| Crystal | Space group | Method | Remark | Result |
|---|---|---|---|---|
| Ge1 Mg1 O3 S1 Zn2 | Pmm2 | DFT-LDA | - | conventional cell volume 127.6 Å³; number of formula units Z 1; volume per atom 15.95 Å³ |
| Be1 Hg2 Te4 Zn1 | R3m | hybrid DFT (HSE06) | - | conventional cell volume (hexagonal axes) 729.8 Å³; number of atoms in the cell 24; volume per atom 30.41 Å³ |
| LaYO₃ (lanthanum yttrium oxide) | P2/c | SevenNet-0 (machine-learned potential) | - | conventional cell volume 304.6 Å³; number of formula units Z 4; volume per atom 15.23 Å³ |
| MgHfSi2O7 | C2 | DFT (PBE) | - | conventional cell volume (Z = 2) 259.1 Å³ |
| Ce1 Cu2 Si2 | I4/mmm | SevenNet-0 (machine-learned potential) | - | conventional cell volume (10 atoms) 163.4 Å³ |
| Ba2 N4 Ti1 Zn2 | P4₂/mcm | r2SCAN+rVV10 | - | conventional cell volume 283.3 Å³; number of atoms in the cell 18 |
| Ag1 Cu1 | Pmmn | PET-OMAD-S (machine-learned potential) | - | conventional cell volume (Z = 2) 56.66 Å³ |
| Bi₁₂SiO₂₀ (bismuth silicon oxide) | I23 | BLYP | - | conventional cell volume (66 atoms) 1155 Å³ |
| RhAs₃ (rhodium triarsenide) | Im3̄ | DFT (r2SCAN) | - | conventional cell volume (32 atoms) 614.1 Å³; volume per atom 19.19 Å³ |
| β-cristobalite silica | I4̄2d | PET-OMAD-S (machine-learned potential) | - | conventional cell volume 183.0 Å³; number of formula units Z 4; volume per atom 15.25 Å³ |
| Fe2 Nb1 O8 Ta1 | Imm2 | PET-OMat-S (machine-learned potential) | not the ground state | conventional cell volume 277.4 Å³; number of formula units Z 2 |
| Ba4AlGaTe8 | Pm | hybrid DFT (HSE06) | - | conventional cell volume 520.6 Å³; number of formula units Z 1 |
| C4 Cu1 N3 | P2₁ | r2SCAN+D4 | - | conventional cell volume (Z = 2) 226.1 Å³ |
| Cd1 Mg1 Se2 | P4/mmm | MS2 | - | conventional cell volume 86.59 Å³; number of formula units Z 1 |
| Ge1 Na1 O5 Ta1 | C2/c | DFT (r2SCAN) | - | conventional cell volume 410.9 Å³; number of formula units Z 4 |
| N5 Sc3 Y2 | C2/m | MACE-MPA-0+D3(BJ) (machine-learned potential) | - | conventional cell volume 252.2 Å³; number of atoms in the cell 20 |
| α-lead(II) oxide | - | optB86b-vdW | - | conventional cell volume (4 atoms) 81.36 Å³ |
| TiTaNbN3 | Imm2 | DFT (PBEsol) | - | conventional cell volume 122.3 Å³; number of formula units Z 2 |
| In6 La5 Sr1 | Immm | MACE-MPA-0 (machine-learned potential) | - | conventional cell volume 751.5 Å³; number of formula units Z 2; volume per atom 31.31 Å³ |
| NiAs-type vanadium monotelluride | - | DFT (r2SCAN) | - | conventional cell volume 91.76 Å³; number of formula units Z 2 |
| CSe₂ (carbon diselenide) | Pa3̄ | vdW-DF2 | - | conventional cell volume (12 atoms) 244.3 Å³ |
| C11H17Br2N3Zn | P-1 | r2SCAN+rVV10 | - | conventional cell volume 681.4 Å³; number of formula units Z 2 |
| B3 Ba4 Li1 N6 | Im3̄m | BEEF-vdW | - | conventional cell volume 495.0 Å³; number of atoms in the cell 28 |
| In1 Pt2 Sc1 | Cmcm | DFT (r2SCAN) | - | conventional cell volume 297.4 Å³; number of atoms in the cell 16; volume per atom 18.59 Å³ |